Computed values

[r2SCAN+D3] 1T-VCl2: spin moment of V = 2.42 μB
[r2SCAN+D4] C40 VSi2 in P6422: spin moment of V = 0.17 μB
[AM05] O3-LiVO2: spin moment of V = 0.00 μB
[MS2] tetragonal V5Si3: spin moment of V = 0.00 μB